## IrSrTeO6 (P312, trigonal), (10-11) slab, O-terminated, with O and Te beneath
DFT-r2SCAN results
E_vac − E_F: 5.2 eV